barium chloroarsenate apatite (for T = 300 K) was studied in r²SCAN, where its cubic force at classical thermal amplitudes (% of harmonic) equals 17, its percentage share of four-phonon interactions in the scattering of heat-conducting phonons equals 12 and its percentage of lattice thermal conductivity from wave-like tunnelling equals 33.
Within r²SCAN+U, triclinic SrMgCr(PO4)2 [#2] (for T = 300 K) is found to have a cubic force at classical thermal amplitudes (% of harmonic) of 13.
Within r²SCAN, rhombohedral lanthanum tungsten nitride [#161] (for T = 600 K) is found to have a cubic force at classical thermal amplitudes (% of harmonic) of 18, a percentage share of four-phonon interactions in the scattering of heat-conducting phonons of 11 and a percentage of lattice thermal conductivity from wave-like tunnelling of 17.
hexagonal aluminum monotelluride [#194] (for T = 300 K) was studied in r²SCAN+rVV10, where its cubic force at classical thermal amplitudes (% of harmonic) equals 17, its percentage share of four-phonon interactions in the scattering of heat-conducting phonons equals 15 and its percentage of lattice thermal conductivity from wave-like tunnelling equals 0.00.
Within r²SCAN, trigonal Yb3P6O6N8 [#147] (for T = 300 K) is found to have a cubic force at classical thermal amplitudes (% of harmonic) of 13, a percentage share of four-phonon interactions in the scattering of heat-conducting phonons of 11 and a percentage of lattice thermal conductivity from wave-like tunnelling of 29.
Within r²SCAN, zinc-blende cadmium sulfide (for T = 300 K) is found to have a cubic force at classical thermal amplitudes (% of harmonic) of 24, a percentage share of four-phonon interactions in the scattering of heat-conducting phonons of 33 and a percentage of lattice thermal conductivity from wave-like tunnelling of 1.
rhombohedral gadolinium chromium borate (for T = 600 K) was studied in r²SCAN+U, where its cubic force at classical thermal amplitudes (% of harmonic) equals 17, its percentage share of four-phonon interactions in the scattering of heat-conducting phonons equals 18 and its percentage of lattice thermal conductivity from wave-like tunnelling equals 19.
Within r²SCAN+U, trigonal BiCoSeO6 [#163] (for T = 300 K) is found to have a cubic force at classical thermal amplitudes (% of harmonic) of 12, a percentage share of four-phonon interactions in the scattering of heat-conducting phonons of 8 and a percentage of lattice thermal conductivity from wave-like tunnelling of 5.